First-principles data

crystal	space group	system	method	remark	result
ZnAl2GeN4	P-42m, No. 111	-	r²SCAN	-	electronic permittivity by r2SCAN 4.89
Pb3O4	Pbam, No. 55	+1% uniaxial strain along [100]	GGA-PBEsol	-	hole mass (harmonic mean over directions) 0.456 m_e; energy relative to the unstrained cell 0.285 meV/atom; uniaxial stress, positive in tension 0.531 GPa
NbP4S10Cl5	P-1, No. 2	-	r2SCAN+rVV10	-	formation energy -0.63 eV/atom
TaNb2Si2	P4/mbm, No. 127	-	PET-OMAD-S (machine-learned potential)	-	elastic constant C44 110.9 GPa; highest zone-centre vibration of the computed cell 454.1 cm⁻¹; energy of mixing from Nb3Si2 and Ta3Si2 in the P4/mbm structure -15.98 meV/atom; Poisson's ratio (Hill average) 0.268; longitudinal speed of sound in a polycrystal 5.922 km/s; transverse speed of sound in a polycrystal 3.332 km/s
NaCuPS4	I4/mcm	-	HSE	-	sizes of the largest moments within atomic spheres (Cu) 0.44 μB
AgNiP4O12	C2/c, No. 15	-	HSE	-	sizes of the largest moments within atomic spheres (Ni) 1.75 μB; sizes of the largest moments within atomic spheres (Ag) 0.61 μB
ZrRuI6	P31m	at 300 K	r2SCAN+rVV10	-	median speed (heat carriers along the worst direction) 0.81 km/s; median lifetime (heat carriers along the worst direction) 19 ps
Bi2AsS2	C2/m, No. 12	holes	r2SCAN+SOC	The undoped crystal's own electrons and holes change the coefficient by 10 μV/K or more up to 10¹⁹ per cm³ at 300 K, up to 10¹⁹ at 600 K and up to 10²⁰ at 900 K, and the second set's often at heavier doping and lower temperature too. Those values, of which some even have their sign reversed, hang on the gap, and on giving electrons and holes the same relaxation time. r2SCAN usually makes a gap too narrow. HSE06 gives these bands a gap of 0.12 eV	Seebeck coefficient at 300 K (doping 1e+18 per cm³) 15 μV/K; Seebeck coefficient at 300 K (doping 1e+19 per cm³) 146 μV/K; Seebeck coefficient at 300 K (doping 1e+20 per cm³) 50 μV/K
Be4GeO6	P3, No. 143	carriers: electrons	a model fitted to full electron-phonon transport (PBEsol, on bands fitted to HSE06's)	-	best power factor with electrons, as a mean over directions, by a model fitted to full matrix elements 5.5 μW/(cm K²)
VGeO2	R-3m, No. 166	-	HSE	-	theoretical band gap 0.00 eV
monolayer ZnPS3 stacked on monolayer SnSe2	-	-	r2SCAN+rVV10	-	binding energy 12.9 meV/Å²; spacing 3.55 Å; interface dipole -0.0508 eV
Ti4Fe3Co	Im-3m, No. 229	-	r²SCAN	-	theoretical band gap 0.00 eV
Cs4KClI4	Immm	-	optB86b-vdW	doubtful: it includes the strain energy of another functional's geometry	energy of mixing from Cs5ClI4 and K5ClI4 in the Immm structure 8.556 meV/atom
Y3Pt	Pnma	-	r²SCAN	-	plasma frequency 1.76 eV; rms Fermi velocity 1.85 ×10⁵ m/s; resistivity times mean free path 32.3 ×10⁻¹⁶ Ω m²; lowest plasma frequency 1.69 eV; highest plasma frequency 1.84 eV; resistivity times mean free path along best axis 28.2 ×10⁻¹⁶ Ω m²
α-Al2O3	R-3c, No. 167	defect pair of a lanthanum-on-aluminum substitution and the aluminum vacancy (La_Al–V_Al)	r²SCAN	La_Al–v_Al(-3) may not be converged; La_Al–v_Al can rearrange into a lower defect	transition level above valence band (-1/-3) 1.62 eV
Cs2Sr2NpO6	C2/m, No. 12	-	r2SCAN+U	-	quadrupole coupling size (Sr) 66.8 MHz; highest NQR line (Sr) 11.1 MHz
AgCd2AlTe4	I-42m, No. 121	at 300 K	r2SCAN+rVV10	-	lattice thermal conductivity within one 100 nm grain (a) 1.1 W/(m K); lattice thermal conductivity within one 100 nm grain (b) 1.1 W/(m K); lattice thermal conductivity within one 100 nm grain (c) 1.1 W/(m K)
CaGa2As2	P63/mmc	electrons	HSE06+SOC	-	highest power factor over relaxation time (with a coefficient of at least 100 microvolt per K, 300 K) 5.8 ×10¹⁰ W/(m K² s)
B2SbAs	P-4m2, No. 115	-	r²SCAN	-	volume 15.9 Å³/atom
Zr2Co2Al(100) surface	P4/mbm, No. 127	10.3 Å film	r²SCAN	-	theoretical band gap 0.00 eV
C16H21AlClN	P-1, No. 2	-	r2SCAN+rVV10	-	field gradient Vzz (N) -6.66 ×10²¹ V/m²; field gradient's asymmetry (N) 0.32; quadrupole coupling size (N) 3.29 MHz; highest NQR line (N) 2.73 MHz; field gradient Vzz (Al) -7.13 ×10²¹ V/m²; field gradient's asymmetry (Al) 0.47
BaZnSi3O8	P-1, No. 2	holes	r2SCAN+SOC	The holes are so heavy that they may hop rather than move in bands, which the calculation assumes	Seebeck coefficient at 900 K (doping 1e+18 per cm³) 845 μV/K; Seebeck coefficient at 900 K (doping 1e+19 per cm³) 647 μV/K; Seebeck coefficient at 900 K (doping 1e+20 per cm³) 448 μV/K; Seebeck coefficient at 900 K (doping 1e+21 per cm³) 249 μV/K
Ag2Ga5Al5	C2/m, No. 12	-	r²SCAN	-	permittivity at 633 nm (ε1) -38; permittivity at 633 nm (ε2) 26
CaC2O4	Pmna, No. 53	electron carriers	HSE06+SOC	-	Seebeck coefficient at 300 K (doping 1e+18 per cm³) -724 μV/K; Seebeck coefficient at 300 K (doping 1e+19 per cm³) -526 μV/K; Seebeck coefficient at 300 K (doping 1e+20 per cm³) -329 μV/K; Seebeck coefficient at 300 K (doping 1e+21 per cm³) -143 μV/K